First-principles data

Y2CuAu [Fm-3m] by DFT-r2SCAN -> nearest neighbours (Y–Au) 3.06 Å, nearest neighbours (Y–Cu) 3.06 Å
Fm-3m CoSi2(110) on Pnma Ca3AsN(100) by r2SCAN+rVV10 (remark: this method failed a lab check: work of separation) -> work of separation 1.83 J/m²
Pnma TaVO5(100) on Cmc21 Si2N2O(100) by r2SCAN+rVV10 with HSE06 band edges -> valence offset (film less substrate) -0.19 eV, conduction offset (film less substrate) -3.34 eV
CdWF6 [C2/m] by r2SCAN+U+rVV10 -> magnetisation 0.21 T
Sr3Rh2Pd2As4 [P-3m1] by DFT-r2SCAN -> electrons per atom (filled shells, As 4p) 4.0, band centre from the Fermi level (filled shells, As 4p) -3.17 eV
Mg6Ir3Zn [C2/m] by DFT-r2SCAN -> plasma frequency 3.23 eV, rms Fermi velocity 4.00 ×10⁵ m/s, resistivity times mean free path 22.0 ×10⁻¹⁶ Ω m², lowest plasma frequency 2.28 eV, highest plasma frequency 4.00 eV, resistivity times mean free path along best axis 15.4 ×10⁻¹⁶ Ω m²
NaAuI2 [R-3m] by r2SCAN+rVV10 -> mean Bader basin volume (Na) 9.9 Å³, mean Bader basin volume (Au) 42.0 Å³, mean Bader basin volume (I) 51.3 Å³
YMgPd4Ga2 [R-3m] by DFT-r2SCAN -> wavelength (dip in reflectance) 470 nm, reflectance (dip in reflectance) 35 %
Mn4Fe [I4/m], at 6 GPa by DFT-PBEsol -> lowest optical phonon at the zone centre (negative if imaginary) 198.0 cm⁻¹
TbAgSe2 [I41md], holes by DFT-HSE06 -> highest power factor over relaxation time (300 K) 18 ×10¹⁰ W/(m K² s), highest power factor over relaxation time (600 K) 37 ×10¹⁰ W/(m K² s), highest power factor over relaxation time (900 K) 54 ×10¹⁰ W/(m K² s)
BaAu2P4 [Fddd], substitutional Si on the P site by r2SCAN with HSE06 band edges -> transition level above valence band (0/-1) 0.27 eV, transition level below conduction band (0/-1) 0.41 eV
CaGeN2 [I-42d] by an estimate of Ce³⁺'s light (r2SCAN+U ΔSCF and a learned potential's force constants) -> estimated Stokes shift of Ce³⁺ 0.15 eV, estimated width of each of Ce³⁺'s two emission bands at 300 K 155 meV